DFT results

crystal, space group, system, method, result
CsKAl₂O₄, Pbca, temperature: 300, "Boltzmann equation in PET-MAD, on a structure that the potential relaxed and DFT didn't", "average lattice thermal conductivity at room temperature from the Boltzmann transport equation with a machine-learned potential 2.07 W m-1 K-1; lattice thermal conductivity along the most conductive direction at room temperature from the Boltzmann transport equation with a machine-learned potential 2.16 W m-1 K-1; LTC in the most thermally resistive direction at room temperature from the phonon Boltzmann equation with MLIP force constants 2.00 W m-1 K-1; κ_ph anisotropy ratio (max/min, 300 K, MLFF + BTE) 1.08; direction-averaged LTC in the isotopically pure limit at room temperature (MLP-based phonon BTE) 2.08 W m-1 K-1; mode-averaged relative phonon linewidth ⟨Γ/ω⟩ (MLFF + BTE, 300 K) 5.73 %"
Li₂CuAs, F4̄3m, temperature: 300, "Boltzmann equation in PET-MAD, on a structure that the potential relaxed and DFT didn't", "average lattice thermal conductivity at room temperature from the Boltzmann transport equation with a machine-learned potential 2.80 W m-1 K-1; lattice thermal conductivity along the most conductive direction at room temperature from the Boltzmann transport equation with a machine-learned potential 2.80 W m-1 K-1; LTC in the most thermally resistive direction at room temperature from the phonon Boltzmann equation with MLIP force constants 2.80 W m-1 K-1; κ_ph anisotropy ratio (max/min, 300 K, MLFF + BTE) 1.00; direction-averaged LTC in the isotopically pure limit at room temperature (MLP-based phonon BTE) 2.84 W m-1 K-1; mode-averaged relative phonon linewidth ⟨Γ/ω⟩ (MLFF + BTE, 300 K) 3.19 %"
Mg₂HgCdS₄, P4̄m2, temperature: 300, "Boltzmann equation in PET-MAD, on a structure that the potential relaxed and DFT didn't", "average lattice thermal conductivity at room temperature from the Boltzmann transport equation with a machine-learned potential 3.70 W m-1 K-1; direction-averaged LTC in the isotopically pure limit at room temperature (MLP-based phonon BTE) 3.79 W m-1 K-1; mode-averaged relative phonon linewidth ⟨Γ/ω⟩ (MLFF + BTE, 300 K) 2.57 %; coherence (tunnelling) conductivity normalised to total κ_L at room temperature (BTE, MLIP force constants) 3.16 %; four-phonon scattering fraction for heat-carrying phonons at room temperature (BTE, MLIP) 15.5 %; phonon mean free path at which the normalized cumulative κ_L reaches 0.5 (BTE with an MLFF, T = 300 K) 14.7 nm"